With r2SCAN+rVV10, we obtain for Pm-3m ScAl3(111) on Pnnm Ti2Se(010) a work of separation of 2.29 J/m², a shortest distance across of 2.44 Å and a contact potential of 0.634 eV.